Q: What does rigid-ion Morse (force field) give for Li₂MnO₂ (P3̄m1)?
A: The conventional cell volume (Z = 1) is 46.64 Å³.

Task: estimate the r2SCAN+rVV10 result for AlBrS₂Zn (P3m1).
Answer: conventional cell volume 110.9 Å³, number of atoms in the cell 5 and volume per atom 22.17 Å³

Q: What does DFT (r2SCAN) give for Ge2SbO6 (C2/c)?
A: The conventional cell volume is 504.4 Å³ and the number of atoms in the cell is 36.

Task: estimate the DFT (PBEsol) result for Ag6Ga (C2/m).
Answer: conventional cell volume 231.2 Å³ and number of atoms in the cell 14

Task: estimate the r2SCAN+rVV10 result for Br₅Cs₃Cu₂ (Pnma).
Answer: conventional cell volume (Z = 4) 1384 Å³

Task: estimate the DFT (r2SCAN) result for Bi₈CrIn₄Nb₃O₂₈ (P1).
Answer: conventional cell volume (Z = 1) 631.0 Å³

Q: What does DFT (PBEsol) give for BaO₆PbSn₂ (P4/mmm)?
A: The conventional cell volume (10 atoms) is 137.6 Å³.

Task: estimate the DFT (r2SCAN) result for BeIrNb (P6̄2m).
Answer: conventional cell volume 119.7 Å³ and number of atoms in the cell 9

Q: What does DFT (PBEsol) give for VW (Cmmm)?
A: The conventional cell volume (4 atoms) is 57.57 Å³.

Task: estimate the HISS result for Al₂InS₈Sr₂V (P4̄2m).
Answer: conventional cell volume (Z = 1) 345.4 Å³ and volume per atom 24.67 Å³

Q: What does HISS give for Ga₂PdRu (Fm3̄m)?
A: The conventional cell volume is 218.2 Å³ and the number of formula units Z is 4.

Q: What does r2SCAN+rVV10 give for In2UCl4F2 (C2/m)?
A: The conventional cell volume is 454.1 Å³ and the number of atoms in the cell is 18.

Task: estimate the DFT (r2SCAN) result for CmCr₂B₆ (Immm).
Answer: conventional cell volume (18 atoms) 165.4 Å³

Task: estimate the DFT (r2SCAN) result for AlAuY (F4̄3m).
Answer: conventional cell volume 284.8 Å³ and number of atoms in the cell 12

Q: What does r2SCAN+rVV10 give for BiSeTeTl (R3̄m)?
A: The conventional cell volume (hexagonal axes, Z = 6) is 768.2 Å³.

Task: estimate the PET-OMat-S (machine-learned potential) result for Ag₃BiS₃ (R3c).
Answer: conventional cell volume (hexagonal axes) 993.5 Å³ and number of atoms in the cell 42